Formula	Functional	Shortest interatomic distance across the interface [Å]	Interface dipole [eV]
cubic Cu(111)/trigonal CaZn$_{2}$P$_{2}$(0001) junction	r2SCAN+rVV10	2.35	0.725